Calculated properties

Formula & Symmetry & System & Functional & Result \\
\hline
LiYbAg2Sb2 & P-3m1, trigonal & -3% biaxial strain parallel to (0001) & HSE06 & theoretical band gap 0.00 eV \\
4H SiC(0001)B/AlN(0001)A (P6_3mc) interface, lattice match 3 & - & - & r2SCAN+rVV10 & work of separation 7.08 J/m²; shortest distance across 1.91 Å; interface dipole 0.534 eV \\